Computed values

orthorhombic Ti2CrSi6 (space group C222) by r²SCAN (remark: the magnetic order is undecided) → maximum local magnetic moment 0.18 μ_B, magnetisation μ0M 0.00 T, spin polarization ratio at the Fermi energy (absolute value) 0.0 %, energy by which FM order is favored over the best competing order -1 meV per magnetic atom
trigonal RuIrPtCu (space group P3m1) by GGA-PBEsol → heat of formation 0.1 eV per atom
LaAl2Ge2 (space group P-3m1), +2% uniaxial strain along [0001] by GGA-PBE → DOS near EF (about ±0.2 eV) 0.377 states/eV per atom, total energy per atom referenced to zero strain 2.495 meV atom⁻¹, σ_uniaxial (tensile > 0) 1.573 GPa
orthorhombic TiO2 (space group Pnma) by r2SCANh → heat of formation -3.3 eV per atom; vs experiment: TiO2 (phase not stated): formation enthalpy -944.7 kJ/mol (298 K)